Computed values

crystal	symmetry	functional	remark	result
Be4AlC2HS	P63mc	DFT (r2SCAN)	-	cell volume V (Z = 2) 195.3 Å³; volume per atom 10.85 Å³
Cu2TiBr6	R-3	r²SCAN+rVV10	-	cell volume V (hexagonal axes) 680.5 Å³; number of formula units Z 3
CrB-type PbBa	-	DFT (PBEsol)	-	cell volume V 319.6 Å³; number of formula units Z 4
CaZnSb2	I4/mmm	DFT (r2SCAN)	-	cell volume V 413.8 Å³; number of formula units Z 4
TlAsF4	C2	vdW-DF3-opt2	-	cell volume V (12 atoms) 224.3 Å³; volume per atom 18.69 Å³
ordered CdSe0.75S0.25	Pm-3m	RPBE	-	cell volume V 191.0 Å³; number of atoms in the cell 8; volume per atom 23.88 Å³
BaAsH	Cmcm	DFT (r2SCAN)	-	cell volume V (Z = 4) 283.0 Å³; volume per atom 23.58 Å³
Tl4SnS3	P21/c	r²SCAN+rVV10	-	cell volume V (32 atoms) 924.5 Å³; volume per atom 28.89 Å³
W3VZr2	P4/mmm	MACE-MPA-0 (machine-learned potential)	-	cell volume V 105.4 Å³; number of atoms in the cell 6
Ru5NbTaTi3	Pm	DFT (r2SCAN)	-	cell volume V (10 atoms) 149.8 Å³
CuSe	R-3m	r²SCAN+rVV10	-	cell volume V (hexagonal axes, Z = 6) 239.6 Å³
C10H6As4O4	Fmmm	rVV10	-	cell volume V 1432 Å³; number of formula units Z 4
ZrMoN2	Amm2	DFT (PBEsol)	-	cell volume V 174.5 Å³; number of atoms in the cell 16
NiZnAs2Te2	Pmn21	DFT (PBE)	-	cell volume V (12 atoms) 316.2 Å³
Zr30BeIn4CBi18	P31m	DFT (r2SCAN)	-	cell volume V 1221 Å³; number of formula units Z 1
GaHgAsS	R3m	DFT (r2SCAN)	-	cell volume V (hexagonal axes) 289.8 Å³; number of atoms in the cell 12
TiW2Se6	P-6m2	r²SCAN+rVV10	-	cell volume V (9 atoms) 196.2 Å³
antiperovskite Sc3InN	Pm-3m	r²SCAN+rVV10	-	cell volume V (Z = 1) 87.65 Å³; volume per atom 17.53 Å³
TiWC2	P63/mmc	DFT (PBEsol)	-	cell volume V 79.52 Å³; number of atoms in the cell 8; volume per atom 9.940 Å³
ZrNiSi3	Cmmm	BEEF-vdW	-	cell volume V (Z = 4) 302.5 Å³
In2CuLiTe4	I-42m	hybrid DFT (HSE06)	-	cell volume V (16 atoms) 505.9 Å³; volume per atom 31.62 Å³
InPt2Zr	Pm-3m	DFT (PBEsol)	-	cell volume V 290.2 Å³; number of formula units Z 4; volume per atom 18.14 Å³
TlY3Si	Pm-3m	PET-MAD-S 1.6 (machine-learned potential)	-	cell volume V 154.5 Å³; number of atoms in the cell 5; volume per atom 30.90 Å³
Heusler GaRu2Ti	Fm-3m	TM	-	cell volume V 222.0 Å³; number of formula units Z 4
SiGe	P-3m1	rSCAN	-	cell volume V 85.56 Å³; number of formula units Z 2
Al3InN4	Cm	DFT (r2SCAN)	-	cell volume V 185.6 Å³; number of formula units Z 2
Zn3N2	P63/mmc	SCAN+rVV10	-	cell volume V 115.2 Å³; number of atoms in the cell 10; volume per atom 11.52 Å³
Al6P5As	C222	PET-MAD-S 1.6 (machine-learned potential)	-	cell volume V (24 atoms) 501.7 Å³; volume per atom 20.90 Å³
wurtzite InN	P63mc	DFT (PBEsol)	-	cell volume V (Z = 2) 61.59 Å³
ErIr3B	Pm-3m	DFT (r2SCAN)	-	cell volume V (Z = 1) 72.95 Å³
Mn3Co2NiPb6	Cmmm	DFT (r2SCAN)	doubtful	cell volume V 514.4 Å³; number of atoms in the cell 24
AlGa7Sb3As5	Cm	WC	-	cell volume V 813.4 Å³; number of formula units Z 2